Formula; Symmetry; Theory; Result
intermetallic Sr₂CaAg₃Sn₄; P4̄m2; r2SCAN meta-GGA; "unscreened plasma energy of free electrons 4.04 eV; least unscreened plasma energy over polarisations 1.38 eV; lowest plasmon 11.78 eV; plasmonic quality −ε1/ε2 at 633 nm 0.04; sunlight absorbed by an opaque piece 41 %; daylight through a 10 nm film 30 %"
intermetallic Sr₂Ag₆Al₃; R3̄c; r2SCAN meta-GGA; "unscreened plasma energy of free electrons 3.01 eV; least unscreened plasma energy over polarisations 2.86 eV; lowest plasmon 9.04 eV; plasmonic quality −ε1/ε2 at 633 nm 0.56; sunlight absorbed by an opaque piece 35 %; daylight through a 10 nm film 29 %"
sodium iridium arsenide NaIrAs; P4/nmm; r2SCAN meta-GGA; "unscreened plasma energy of free electrons 3.59 eV; least unscreened plasma energy over polarisations 2.85 eV; lowest plasmon 17.49 eV; sunlight absorbed by an opaque piece 61 %; daylight through a 10 nm film 39 %; width of hyperbolic range 0.00 eV"
Ta3Nb2B6; Cmmm; r2SCAN meta-GGA; "unscreened plasma energy of free electrons 5.22 eV; least unscreened plasma energy over polarisations 4.99 eV; lowest plasmon 23.17 eV; plasmonic quality −ε1/ε2 at 633 nm 0.05; sunlight absorbed by an opaque piece 40 %; daylight through a 10 nm film 25 %"
FeRh2O6; P-31m; r2SCAN+U; "unscreened plasma energy of free electrons 1.69 eV; least unscreened plasma energy over polarisations 1.63 eV; lowest plasmon 9.76 eV; sunlight absorbed by an opaque piece 67 %; daylight through a 10 nm film 53 %; width of hyperbolic range 0.00 eV"
intermetallic YAu₂Cd; Fm3̄m; r2SCAN meta-GGA; "unscreened plasma energy of free electrons 6.59 eV; lowest plasmon 11.19 eV; plasmonic quality −ε1/ε2 at 633 nm 2.0; sunlight absorbed by an opaque piece 24 %; daylight through a 10 nm film 49 %; mean interband ε2 from 800 to 2500 nm 34"
platinum gallium sulfide Pt₃Ga₂S₂; R3̄m; r2SCAN meta-GGA; "unscreened plasma energy of free electrons 2.85 eV; lowest plasmon 20.20 eV; plasmonic quality −ε1/ε2 at 633 nm 0.19; sunlight absorbed by an opaque piece 48 %; daylight through a 10 nm film 37 %; width of hyperbolic range 0.00 eV"
barium platinum zinc germanide Ba₂Pt₄ZnGe₃; P4̄m2; r2SCAN meta-GGA; "unscreened plasma energy of free electrons 4.25 eV; least unscreened plasma energy over polarisations 3.35 eV; lowest plasmon 12.51 eV; plasmonic quality −ε1/ε2 at 633 nm 0.23; sunlight absorbed by an opaque piece 41 %; daylight through a 10 nm film 32 %"